DFT results

Compound  Space group  Functional  Result
cubic barium chloride  -  r2SCAN0  volume of the conventional unit cell (12 atoms) 393.5 Å³
tetragonal LaOsN₂  P4/mmm  r²SCAN  conventional cell volume 57.28 Å³; number of atoms in the cell 4; volume per atom 14.32 Å³
trigonal BeZn₃S₄  P3m1  PET-OMat-S (machine-learned potential)  volume of the unit cell 150.3 Å³; number of formula units Z 1; volume per atom 18.79 Å³
tetragonal LiZn₂GaAl  I4̄m2  HSE06  cell volume V (Z = 2) 179.2 Å³; volume per atom 17.92 Å³
trigonal In₂TeS  P3m1  PET-OMat-S+D3(BJ) (machine-learned potential)  cell volume 243.8 Å³; number of formula units Z 2
RbNaZnTe2  C2/c  HSE06  cell volume (20 atoms) 720.5 Å³
monoclinic Nb₂Zr₂B₃  C2/m  optB88-vdW  cell volume V (14 atoms) 209.9 Å³; volume per atom 14.99 Å³
tetragonal Mg₄NiCu  P4/mcc  r²SCAN  unit cell volume (Z = 2) 208.0 Å³
ZrGaAl  Cmmm  r²SCAN  unit cell volume 212.2 Å³; number of atoms in the cell 12; volume per atom 17.68 Å³
tetragonal Sc₃Au₂Ag  P4/mmm  mBEEF  volume of the conventional unit cell (6 atoms) 117.1 Å³; volume per atom 19.51 Å³
orthorhombic Hf₃Re  Immm  PBEsol  unit cell volume (Z = 2) 155.2 Å³
MoPt4  R-3m  WC  conventional cell volume (hexagonal axes, 15 atoms) 227.0 Å³
orthorhombic Rb₃AuI₂  Immm  PET-OMAD-S (machine-learned potential)  unit-cell volume (12 atoms) 551.7 Å³; volume per atom 45.98 Å³
monoclinic FeNiS₄  P2/m  LDA  unit cell volume (6 atoms) 80.72 Å³; volume per atom 13.45 Å³
trigonal Ga₂SbP₃  P3m1  PBEsol  volume of the conventional unit cell 271.3 Å³; number of formula units Z 2; volume per atom 22.61 Å³
rhombohedral SrMg₂(AsO₄)₂  R3̄  r²SCAN  conventional cell volume (hexagonal axes, Z = 3) 472.7 Å³